First-principles data

When Nb6PtAl (Pm-3) is calculated with r2SCAN, the unit-cell volume (8 atoms) is 138.7 Å³. We ran PET-OMat-S (machine-learned potential) on tetragonal InSb5Al2N8 (I-4m2) and found that its unit-cell volume (Z = 2) is 515.3 Å³.